DFT results

We ran DFT (r2SCAN) on LaTaO4 in P2/c and found that its average net Bader charge per La atom is 2.23 e, its average net Bader charge per Ta atom is 2.95 e and its average net Bader charge per O atom is -1.30 e.
We ran DFT (r2SCAN) on Mn2CoPt5 in Pbam and found that its average net Bader charge per Mn atom is 1.07 e, its average net Bader charge per Co atom is 0.54 e and its average net Bader charge per Pt atom is -0.54 e.
When ZnAuPd2 in No. 225 is calculated with DFT (r2SCAN), the average net Bader charge per Pd atom is -0.15 e, the average net Bader charge per Au atom is -0.27 e and the average net Bader charge per Zn atom is 0.57 e.
We ran DFT (r2SCAN) on PbRaTeO6 in No. 149 and found that its average net Bader charge per Ra atom is 1.75 e, its average net Bader charge per Pb atom is 2.15 e, its average net Bader charge per Te atom is 3.37 e and its average net Bader charge per O atom is -1.21 e.
We ran DFT (r2SCAN) on Sn2Li3Cl7 in No. 36 and found that its average net Bader charge per Li atom is 0.92 e, its average net Bader charge per Sn atom is 1.34 e and its average net Bader charge per Cl atom is -0.78 e.
We ran DFT (r2SCAN) on VGaSe3 in No. 62 and found that its average net Bader charge per Ga atom is 1.06 e, its average net Bader charge per V atom is 1.42 e and its average net Bader charge per Se atom is -0.83 e.
We ran DFT (r2SCAN) on Al12W in No. 204 and found that its average net Bader charge per W atom is -5.65 e and its average net Bader charge per Al atom is 0.47 e.
When MoDyO4F in No. 14 is calculated with DFT (r2SCAN), the average net Bader charge per Dy atom is 2.33 e, the average net Bader charge per Mo atom is 2.77 e, the average net Bader charge per O atom is -1.08 e and the average net Bader charge per F atom is -0.80 e.
We ran DFT (r2SCAN) on CoZr2Hf in No. 62 and found that its average net Bader charge per Hf atom is 0.60 e, its average net Bader charge per Zr atom is 0.75 e and its average net Bader charge per Co atom is -2.11 e.
When Cu4Ca3Ba2TlO11 in No. 25 is calculated with DFT (r2SCAN), the average net Bader charge per Tl atom is 1.38 e, the average net Bader charge per Ba atom is 1.56 e, the average net Bader charge per Ca atom is 1.58 e, the average net Bader charge per Cu atom is 1.08 e and the average net Bader charge per O atom is -1.23 e.
When TiAg2Tl2S4 in No. 132 is calculated with r²SCAN+rVV10, the average net Bader charge per Tl atom is 0.65 e, the average net Bader charge per Ag atom is 0.34 e, the average net Bader charge per Ti atom is 1.72 e and the average net Bader charge per S atom is -0.92 e.
When C28H22Cl2N4O8Re2 in P-1 is calculated with r²SCAN+rVV10, the average net Bader charge per N atom is -1.30 e, the average net Bader charge per H atom is 0.09 e, the average net Bader charge per Re atom is 1.56 e, the average net Bader charge per C atom is 0.39 e, the average net Bader charge per O atom is -1.19 e and the average net Bader charge per Cl atom is -0.68 e.
When TiPd2Au in P4/mmm is calculated with DFT (r2SCAN), the average net Bader charge per Ti atom is 1.59 e, the average net Bader charge per Pd atom is -0.59 e and the average net Bader charge per Au atom is -0.42 e.
We ran DFT (r2SCAN) on Ti5MoRh4 in P4/mmm and found that its average net Bader charge per Ti atom is 1.38 e, its average net Bader charge per Mo atom is -1.10 e and its average net Bader charge per Rh atom is -1.45 e.
We ran DFT (r2SCAN) on AlMgYS4 in No. 74 and found that its average net Bader charge per Y atom is 2.03 e, its average net Bader charge per Mg atom is 1.71 e, its average net Bader charge per Al atom is 2.35 e and its average net Bader charge per S atom is -1.52 e.
When IrMoNbZr in No. 216 is calculated with DFT (r2SCAN), the average net Bader charge per Zr atom is 1.52 e, the average net Bader charge per Nb atom is 1.03 e, the average net Bader charge per Mo atom is -0.51 e and the average net Bader charge per Ir atom is -2.04 e.